Computed values

Task: estimate the DFT-r2SCAN result for BaLa2SnO6 (P21/c).
Answer: unit cell volume 326.2 Å³, number of atoms in the cell 20 and volume per atom 16.31 Å³

Task: estimate the DFT-r2SCAN result for tetragonal TaCo2Ni (No. 123).
Answer: unit cell volume 47.35 Å³ and number of formula units Z 1

Task: estimate the DFT-PBEsol result for monoclinic C2Ge3Si7 (No. 8).
Answer: unit cell volume 418.5 Å³, number of formula units Z 2 and volume per atom 17.44 Å³

Q: What does DFT-r2SCAN give for AgCd2GaS4 (Pmn21)?
A: The unit cell volume is 375.8 Å³ and the number of formula units Z is 2.